{"compound": "TiW", "space_group": "Fd-3m", "method": "r²SCAN", "logarithmic derivative of the magnetic moment with respect to volume": 9.49, "incompressibility K [GPa]": 181}
{"compound": "LiOsBr6", "space_group": "R-3m", "system": "at 1 GPa", "method": "GAM", "net spin moment [μB per atom]": 0.37}
{"compound": "Zn2Cr3O8", "space_group": "P6_3mc", "method": "r²SCAN+U", "effective DOS N_v (T = 300 K) [cm⁻³]": 7.1e+20, "splitting between the top valence band and the next same-spin band [eV]": 0.00, "E_VBM − E_VBM(opposite spin) [eV]": 0.60}
{"compound": "RbGaCl4 (rubidium tetrachlorogallate)", "space_group": "Pnma", "system": "holes", "method": "r²SCAN with spin–orbit coupling", "remark": "The holes are so heavy that they may hop rather than move in bands, which the calculation assumes", "600 K Seebeck coefficient when doped to 1e+18 carriers per cubic centimeter [uV/K]": 789, "600 K Seebeck coefficient when doped to 1e+19 carriers per cubic centimeter [uV/K]": 591, "600 K Seebeck coefficient when doped to 1e+20 carriers per cubic centimeter [uV/K]": 393, "600 K Seebeck coefficient when doped to 1e+21 carriers per cubic centimeter [uV/K]": 196}
{"compound": "NiIrO4", "space_group": "Cmmm", "method": "PBEsol+DMFT at 600 K", "DMFT magnetic-ion character of the band-edge states (lesser of the two edge values, 0 if there is no gap or a broad band defines it) [%]": 0.00}
{"compound": "MgScAlO4", "space_group": "R3m", "method": "r²SCAN", "formation enthalpy [eV per atom]": -3.38}
{"compound": "C15H11BrO2S", "space_group": "P-1", "method": "r²SCAN+rVV10 shifted to the HSE06 gap", "direct optical absorption onset E_onset at 1 μm⁻¹ [eV]": 3.58, "calculated onset–gap separation (E_onset − E_gap) [eV]": 0.03, "direct optical absorption onset E_onset at 10 μm⁻¹ [eV]": 3.61, "direct optical absorption coefficient α at λ = 589 nm [per μm]": 0.00, "ideal solar cell efficiency for a 0.5 μm thick absorber with direct absorption only [%]": 1.0}
{"compound": "LiMgGe", "space_group": "Pmmn", "method": "r²SCAN", "Ge 4s PDOS per atom integrated over occupied states": 1.7, "centroid of the occupied Ge 4s PDOS (E_F = 0) [eV]": -8.30, "Ge 4p PDOS per atom integrated over occupied states": 4.0, "centroid of the occupied Ge 4p PDOS (E_F = 0) [eV]": -2.28}
{"compound": "ordered Ba3As1.5P0.5", "space_group": "P2_1/c", "method": "r²SCAN+rVV10", "m*_h,b [m_e]": 1.1, "hole effective mass along a [m_e]": 1.4, "effective hole mass along the ab-plane normal [m_e]": 9.0}
{"compound": "BaCuZn2F8", "space_group": "P-1", "method": "r²SCAN+U", "magnitude of the Cu quadrupole coupling constant [MHz]": 120, "highest nuclear quadrupole resonance frequency of copper [MHz]": 69.0, "V_zz(Zn) [×10²¹ V/m²]": 6.81, "EFG asymmetry parameter η at the Zn site": 0.31, "magnitude of the Zn quadrupole coupling constant [MHz]": 20.1, "highest nuclear quadrupole resonance frequency of zinc [MHz]": 5.91}
{"compound": "CsVP2S7", "space_group": "C2", "method": "r²SCAN and HSE06", "frequency of the strongest IR mode [cm-1]": 592, "infrared intensity I_IR of the strongest IR-active phonon [km/mol]": 950, "total intensity of the IR-active modes [km/mol]": 4444, "highest polar LO phonon frequency [cm-1]": 625}
{"compound": "LiSH (lithium hydrosulfide)", "space_group": "Pmc2_1", "method": "r²SCAN shifted to the HSE06 gap", "direct optical absorption onset E_onset at 1 μm⁻¹ [eV]": 4.89, "calculated onset–gap separation (E_onset − E_gap) [eV]": 0.20, "direct optical absorption onset E_onset at 10 μm⁻¹ [eV]": 6.54, "direct optical absorption coefficient α at λ = 589 nm [per μm]": 0.00, "ideal solar cell efficiency for a 0.5 μm thick absorber with direct absorption only [%]": 0.0}
{"compound": "BeB2C2", "space_group": "Pmmn", "system": "at 600 K", "method": "r²SCAN", "median speed of the phonons responsible for heat conduction along the hardest heat-flow direction [km/s]": 5.1, "median τ of heat-carrying phonons along the direction of lowest κ [ps]": 6.8}
{"compound": "Sc3HO2S2", "space_group": "P3m1", "method": "HSE06", "calculated min. direct gap [eV]": 3.46}
{"compound": "Zr2TiIr3", "space_group": "Imma", "method": "r²SCAN", "Zr 4d PDOS per atom integrated over occupied states": 3.1, "centroid of the occupied Zr 4d PDOS (E_F = 0) [eV]": -2.86, "Ti 3d PDOS per atom integrated over occupied states": 2.8, "centroid of the occupied Ti 3d PDOS (E_F = 0) [eV]": -2.97, "Ir 5d PDOS per atom integrated over occupied states": 7.9, "centroid of the occupied Ir 5d PDOS (E_F = 0) [eV]": -3.35}
{"compound": "ScHfZr6", "space_group": "P-6m2", "system": "Ta(Zr) (site 1 of 2), site fraction 1/18", "method": "GGA-PBEsol", "ΔE_sub [eV]": 0.56}
{"compound": "RuRh6Pt5", "space_group": "Immm", "method": "r²SCAN", "intraband plasma frequency [eV]": 5.94, "rms electron group velocity at E_F [×10⁵ m/s]": 3.64, "ρ·λ [×10⁻¹⁶ Ω m²]": 5.57, "minimum plasma frequency [eV]": 5.76, "maximum Drude plasma frequency [eV]": 6.04, "best-axis ρλ [×10⁻¹⁶ Ω m²]": 5.24}
{"compound": "Pt(001) on MgAl2O4(001) (spinel structure)", "method": "r²SCAN+rVV10", "interfacial separation [Å]": 2.29}
{"compound": "Sr3Al4", "space_group": "Immm", "method": "r²SCAN", "formation enthalpy [eV per atom]": -0.24}
{"compound": "PdSeIBr", "space_group": "P-1", "method": "r²SCAN+rVV10", "Se–Br nearest-neighbor distance [Å]": 2.41, "Pd–Se nearest-neighbor distance [Å]": 2.43, "Pd–I nearest-neighbor distance [Å]": 2.68}
{"compound": "SrAg2Se2", "space_group": "C2/c", "method": "B1WC", "calculated smallest valence-to-conduction band gap at the same k-point [eV]": 1.539}
{"compound": "Rb3TlTe4", "space_group": "Immm", "method": "r²SCAN+rVV10 shifted to the HSE06 gap", "calculated onset–gap separation (E_onset − E_gap) [eV]": 0.27, "ideal solar cell efficiency for a 0.5 μm thick absorber with direct absorption only [%]": 14.0}
{"compound": "CaAu2", "space_group": "P6/mmm", "method": "r²SCAN", "interband part of Im ε(ω) at a photon energy of 0.5 eV": 11, "interband part of Im ε(ω) at a photon energy of 0.75 eV": 2.8, "interband part of Im ε(ω) at a photon energy of 1 eV": 1.4, "interband part of Im ε(ω) at a photon energy of 1.25 eV": 4.0, "interband part of Im ε(ω) at a photon energy of 1.5 eV": 14, "interband part of Im ε(ω) at a photon energy of 2 eV": 9.5}
{"compound": "amorphous Ta0.52Ba0.19La0.17Ge0.12O1.98", "method": "r²SCAN+rVV10", "remark": "a learned potential made the glass; this method failed its lab check; its conductivities tend to be low", "κ_AF at 100 K [W/mK]": 0.338, "κ_AF at 150 K [W/mK]": 0.435, "κ_AF at 200 K [W/mK]": 0.503, "κ_AF at 250 K [W/mK]": 0.553, "κ_AF at 400 K [W/mK]": 0.636, "κ_AF at 500 K [W/mK]": 0.662}
{"compound": "GdTeSe2O", "space_group": "P4/nmm", "system": "sheared by +3.6% between the [100] and [001] axes", "method": "PET-OMat-S (machine-learned potential)", "lowest zone-center optical phonon frequency (negative if imaginary) [cm-1]": 33.79}
{"compound": "KNiU2S4", "space_group": "Cmcm", "method": "r²SCAN", "net spin moment [μB per atom]": 0.62}
{"compound": "SrNi3Ir2", "space_group": "Cmcm", "method": "r²SCAN", "magnetization [T]": 0.23, "spin polarisation at the Fermi level [%]": -29}
{"compound": "Sr3GeN3", "space_group": "R-3", "system": "neutral N vacancy, N-rich", "method": "r²SCAN", "E_f [eV]": 1.77}
{"compound": "CaZn3Se3Te", "space_group": "R3m", "method": "r²SCAN", "volume [Å³ per atom]": 27.1}
{"compound": "Sr2Bi4Ti5O18", "space_group": "P1", "method": "r²SCAN", "calculated lowest direct bandgap including spin-orbit interaction [eV]": 2.59}
{"compound": "MgCd4S5", "space_group": "R3m", "system": "Mg vacancy", "method": "r²SCAN+rVV10 with HSE06 band edges", "remark": "further charges may be stable", "transition level ε(2-/1-) measured from the VBM [eV]": 1.30, "transition level ε(2-/1-) measured down from the CBM [eV]": 1.09}
{"compound": "Co2Rh3Pt2", "space_group": "C2/m", "method": "HSE06", "net spin moment [μB per atom]": 1.16}